According to r2SCAN with HSE06 band edges, an O vacancy in Ca4Al2Si2O11 (space group C2, monoclinic) (Wyckoff site 4c, atomic coordinates 0.22, 0.23, 0.99) (remark: further charges may be stable) has an E_ZPL (hole capture, initial charge +1) of 3.67 eV, a lattice relaxation energy for hole capture by the +1 charge state of 1.60 eV, a mean energy of the phonons coupled to hole capture by a centre of charge +1 of 67 meV, a lower bound on the HR factor for hole capture at charge +1 of 23.8, a classical barrier for nonradiative hole capture in charge state +1 of 0.67 eV and an emission maximum assuming radiative hole capture by a center of charge +1 of 2.07 eV.
At the PET-OMat-S (machine-learned potential) level, LaPdCuZn (space group R3m, rhombohedral) ((11-20) biaxial strain, ε = -3.6%) shows an average volume per atom of 19.6 Å³ per atom.
At the r²SCAN level, LaAuO2 (space group Immm, orthorhombic) shows an average Bader volume per La atom of 19.4 Å3, an average Bader volume per Au atom of 27.0 Å3 and an average Bader volume per O atom of 14.2 Å3.
According to r²SCAN, La2Pd4ZnAl3 (space group P-4m2, tetragonal) has a volume-normalised absorption cross-section of a small spherical particle in water over 400–700 nm of 30 μm²/μm³ and a volume-normalised absorption cross-section of a small spherical particle in water over 700–1350 nm of 5.0 μm²/μm³.
According to r²SCAN, PuOSe (space group P4/nmm, tetragonal) (remark: has imaginary modes) has a maximum imaginary frequency in the phonon spectrum (given as negative) of -345 1/cm.
According to r2SCAN+rVV10, ReOBr4 (space group I4/m, tetragonal) has an average Bader volume per Re atom of 12.3 Å3, an average Bader volume per O atom of 12.1 Å3 and an average Bader volume per Br atom of 32.2 Å3.
According to rev-vdW-DF2, a sheet of HfZrTaS6 (space group P312, trigonal) (1 ML) has a theoretical E_gap of 0.00 eV.
According to r²SCAN, Ta3Mn3N (space group I4_1md, tetragonal) (remark: the magnetic order is undecided) has a maximum local magnetic moment of 3.09 μ_B, a saturation magnetization of 0.32 T, a magnitude of the spin polarization at the Fermi level of 22 % and an energy by which FM order is favored over the best competing order of -60 meV per magnetic atom.